66.7SiO₂·14La₂O₃·12.7B₂O₃·6.7P₂O₅ glass | r2SCAN+rVV10 (remark: a learned potential made the glass) | mean Born charge (B) 2.22 e | mean Born charge (La) 3.88 e | mean Born charge (O) -1.73 e | mean Born charge (P) 3.52 e | mean Born charge (Si) 3.25 e